{"formula": "melilite-type Ba2ZnGe2OS6", "xc": "r²SCAN", "constant-volume heat capacity at 50 K [J/(mol K)]": 82, "constant-volume heat capacity at 100 K [J/(mol K)]": 162, "constant-volume heat capacity at 200 K [J/(mol K)]": 239, "constant-volume heat capacity at 298 K [J/(mol K)]": 266, "constant-volume heat capacity at 600 K [J/(mol K)]": 290, "constant-volume heat capacity at 1000 K [J/(mol K)]": 296}
{"formula": "Ge2TeSe", "sg": "Pm", "xc": "r2SCAN+rVV10", "constant-volume heat capacity at 50 K [J/(mol K)]": 48.0, "constant-volume heat capacity at 100 K [J/(mol K)]": 79.6, "constant-volume heat capacity at 200 K [J/(mol K)]": 94.0, "constant-volume heat capacity at 298 K [J/(mol K)]": 97.2, "constant-volume heat capacity at 600 K [J/(mol K)]": 99.2, "constant-volume heat capacity at 1000 K [J/(mol K)]": 99.6}